Calculated properties

F₁₃GaSb₄ (I-4) by r2SCAN -> quadrupole coupling size (Sb) 481 MHz, highest NQR line (Sb) 144 MHz
CuIrZr (Cmcm) by r2SCAN -> quadrupole coupling size (Cu) 24.5 MHz, highest NQR line (Cu) 12.3 MHz
Sc2Ir5InSi2 (P4/mbm) by r2SCAN -> quadrupole coupling size (In) 29.6 MHz, highest NQR line (In) 4.93 MHz, field gradient Vzz (Si) -1.98 ×10²¹ V/m²
CInTa₂ (P6₃/mmc) by r2SCAN -> quadrupole coupling size (In) 364 MHz, highest NQR line (In) 60.6 MHz, field gradient Vzz (C) 0.16 ×10²¹ V/m², field gradient's asymmetry (C) 0.00
CsI₆Ta (C2/c) by r2SCAN+rVV10 -> quadrupole coupling size (Ta) 132 MHz, highest NQR line (Ta) 26.1 MHz
AlAu₂MgSr (I-4m2) by r2SCAN -> quadrupole coupling size (Mg) 2.27 MHz, highest NQR line (Mg) 0.682 MHz, field gradient Vzz (Al) -0.56 ×10²¹ V/m², field gradient's asymmetry (Al) 0.00, quadrupole coupling size (Al) 2.00 MHz, highest NQR line (Al) 0.601 MHz
BaMg₆Zn₂ (P4/mmm) by r2SCAN -> quadrupole coupling size (Zn) 1.95 MHz, highest NQR line (Zn) 0.585 MHz
Ce₂K₂S₆V (C2/m) by r2SCAN+rVV10 -> quadrupole coupling size (V) 2.47 MHz, highest NQR line (V) 0.522 MHz
Al₄CoLa (Pmma) by r2SCAN -> quadrupole coupling size (Co) 17.1 MHz, highest NQR line (Co) 3.65 MHz
O₆SbScV (C2/c) by r2SCAN+U -> quadrupole coupling size (V) 9.26 MHz, highest NQR line (V) 1.98 MHz, field gradient Vzz (Sb) -7.32 ×10²¹ V/m², field gradient's asymmetry (Sb) 0.71, quadrupole coupling size (Sb) 96.2 MHz, highest NQR line (Sb) 26.7 MHz
AsLaOSe₂ (P4/nmm) by r2SCAN+rVV10 -> quadrupole coupling size (As) 75.0 MHz, highest NQR line (As) 37.5 MHz, field gradient Vzz (O) 1.46 ×10²¹ V/m², field gradient's asymmetry (O) 0.00, quadrupole coupling size (O) 0.905 MHz, highest NQR line (O) 0.272 MHz
Ca₂CuZn₆ (P-3m1) by r2SCAN -> quadrupole coupling size (Cu) 1.01 MHz, highest NQR line (Cu) 0.503 MHz, field gradient Vzz (Zn) -1.56 ×10²¹ V/m², field gradient's asymmetry (Zn) 0.72, quadrupole coupling size (Zn) 4.60 MHz, highest NQR line (Zn) 1.28 MHz
BaGeInIr (P4/nmm) by r2SCAN -> quadrupole coupling size (In) 24.5 MHz, highest NQR line (In) 4.08 MHz, field gradient Vzz (Ge) -2.18 ×10²¹ V/m², field gradient's asymmetry (Ge) 0.00, quadrupole coupling size (Ge) 10.3 MHz, highest NQR line (Ge) 1.72 MHz
Mg3Pd2AgIn3 (P-62m) by r2SCAN -> quadrupole coupling size (Pd) 23.6 MHz, highest NQR line (Pd) 7.07 MHz, field gradient Vzz (Ag) 4.69 ×10²¹ V/m², field gradient's asymmetry (Ag) 0.00, field gradient Vzz (In) 10.5 ×10²¹ V/m², field gradient's asymmetry (In) 0.02
Ba₂Li₂O₄₀P₁₂Pb₇ (P-1) by r2SCAN -> quadrupole coupling size (Ba) 45.9 MHz, highest NQR line (Ba) 23.6 MHz
AlAuCSc₂ (P4/mmm) by r2SCAN -> quadrupole coupling size (Al) 20.3 MHz, highest NQR line (Al) 6.10 MHz, field gradient Vzz (C) 1.82 ×10²¹ V/m², field gradient's asymmetry (C) 0.00
AuBaZn₂ (Cmcm) by r2SCAN -> quadrupole coupling size (Zn) 14.2 MHz, highest NQR line (Zn) 4.22 MHz
Br₈CaMn₃ (R-3m) by r2SCAN+U+rVV10 -> quadrupole coupling size (Mn) 6.29 MHz, highest NQR line (Mn) 1.71 MHz
TiNbP (Pnma) by r2SCAN -> quadrupole coupling size (Nb) 15.3 MHz, highest NQR line (Nb) 2.53 MHz, field gradient Vzz (P) 2.78 ×10²¹ V/m², field gradient's asymmetry (P) 0.25
Sc2V2C3 (C2/m) by r2SCAN -> quadrupole coupling size (V) 10.1 MHz, highest NQR line (V) 2.11 MHz
Cl₃GaH₆N₂ (C2/m) by r2SCAN+rVV10 -> quadrupole coupling size (N) 1.59 MHz, highest NQR line (N) 1.24 MHz
AlBa₄Sb₄ (P4₂/nmc) by r2SCAN+rVV10 -> quadrupole coupling size (Al) 1.03 MHz, highest NQR line (Al) 0.308 MHz, field gradient Vzz (Sb) 14.7 ×10²¹ V/m², field gradient's asymmetry (Sb) 0.41, quadrupole coupling size (Sb) 193 MHz, highest NQR line (Sb) 56.2 MHz
AlBi₂Y₆ (P-62m) by r2SCAN+rVV10 -> quadrupole coupling size (Bi) 41.1 MHz, highest NQR line (Bi) 6.86 MHz
B₁₀Ba₂H₂Na₂O₁₉ (C2) by r2SCAN -> quadrupole coupling size (H) 0.223 MHz, highest NQR line (H) 0.173 MHz